DFT results

Compound & Space group & Method & C$_{abs}$/V of a small sphere in water (400–700 nm) [μm²/μm³] & C$_{abs}$/V of a small sphere in water (700–1350 nm) [μm²/μm³] \\
\hline
MnCo$_{4}$In & No. 216 & DFT (r2SCAN) & 18 & 4.5 \\
Pd2Cu3Zn4 & C2/m & DFT (r2SCAN) & 30 & 2.1 \\
Sc4Pb2N & I4/mmm & DFT (r2SCAN) & 15 & 4.5 \\
Y$_{3}$Al & No. 194 & DFT (r2SCAN) & 19 & 5.6 \\
Cu$_{2}$Au$_{6}$In & No. 12 & DFT (r2SCAN) & 26 & 1.4 \\
Ca$_{3}$AgZn$_{2}$ & No. 123 & DFT (r2SCAN) & 39 & 4.2 \\
CaY$_{2}$Au$_{3}$ & No. 123 & DFT (r2SCAN) & 34 & 5.4 \\
BaPt$_{2}$Al$_{5}$ & No. 71 & DFT (r2SCAN) & 20 & 5.1 \\
MgAuZn & No. 63 & DFT (r2SCAN) & 16 & 3.7 \\
Ca$_{4}$ZrNb$_{3}$N$_{8}$ & No. 166 & DFT (r2SCAN) & 9.2 & 22 \\
Y$_{2}$Rh$_{2}$Zn & No. 15 & DFT (r2SCAN) & 14 & 5.7 \\
ZrTa5Mo6 & Immm & DFT (r2SCAN) & 14 & 4.0 \\
K2CdTl3 & Cm & DFT (r2SCAN) & 16 & 7.0 \\
Ca$_{2}$Pd$_{2}$P & No. 15 & DFT (r2SCAN) & 19 & 4.9 \\
Ni$_{6}$PtSb & No. 187 & DFT (r2SCAN) & 18 & 3.8 \\
HfTi$_{2}$Pd$_{2}$ & No. 139 & DFT (r2SCAN) & 20 & 4.3 \\
HfNiSi$_{2}$Zr & C2/m & DFT (r2SCAN) & 13 & 5.2 \\
Ba$_{2}$MgAu$_{4}$Ga$_{3}$ & No. 115 & DFT (r2SCAN) & 23 & 5.2 \\
HfNiPd & No. 38 & DFT (r2SCAN) & 13 & 5.1 \\
YHfCu$_{2}$Sn$_{2}$ & No. 164 & DFT (r2SCAN) & 14 & 6.2 \\
CaNbO$_{3}$ & No. 62 & DFT (r2SCAN) & 7.1 & 45 \\
Ce$_{2}$N$_{2}$H & No. 164 & DFT (r2SCAN) & 6.3 & 0.98 \\
HfTa2Ga & Cmcm & DFT (r2SCAN) & 17 & 5.2 \\
SrNiPtGe2 & I-4m2 & DFT (r2SCAN) & 20 & 10 \\